DFT results

* Sc(OH)Br2·5H2O (space group No. 2): r²SCAN+rVV10 elastic stiffness constant C45 -2.0 GPa, elastic stiffness constant C46 -2.7 GPa, elastic stiffness constant C56 2.0 GPa
* FeNi2Pt (space group No. 119): HSE theoretical band gap 0.0 eV
* K2TeF6 (space group No. 136): r²SCAN volume per atom 20 Å3/atom
* KSrZn2F8 (space group No. 82): r²SCAN saturation magnetic polarisation Js 0.064 T, spin polarization of the density of states at the Fermi level -100 %
* HfZn2Ga5 (space group No. 12): r²SCAN DOS at EF with SOC 0.30 per eV per atom
* Hg3MnO2F6 (space group P-3m1): HSE largest absolute integrated magnetization in any Mn atomic sphere 2.55 Bohr magnetons
* P63/mmc BN(0001) on Fm-3m BaTe(100): r²SCAN+rVV10 interface separation energy 0.307 J/m^2, shortest interfacial contact distance 3.68 Å, potential step due to the interface dipole -0.405 eV
* HfZr2Cu3Al3 (space group No. 38): r²SCAN Zr quadrupolar coupling constant CQ (absolute value) 37.3 MHz, highest Zr NQR frequency 10.5 MHz
* 4H-SiC (space group P63mc), Cl on C's site next to interstitial N: HSE (remark: N_i can rearrange into a lower defect) pair binding energy (energy released on pairing) for Fermi level in the middle of the gap 1.36 eV, pair binding energy (energy released on pairing) for Fermi level at the conduction band minimum 1.93 eV, pair binding energy (energy released on pairing) for neutral pair from neutral constituents 3.18 eV
* RbK3Cd2Sn2 (space group Pm), neutral Cd-on-K antisite (site 2 of 3), 32-atom cell: EV93 theoretical energy gap between occupied and unoccupied states 0.000 eV
* ZnPaMo2O8 (space group I-4): HSE largest absolute integrated magnetization in any Mo atomic sphere 1.04 Bohr magnetons
* Mg2Ni3Zn (space group No. 166): r²SCAN imaginary part of the dielectric constant due to interband transitions at 3 eV 10, imaginary part of the dielectric constant due to interband transitions at 5 eV 4.2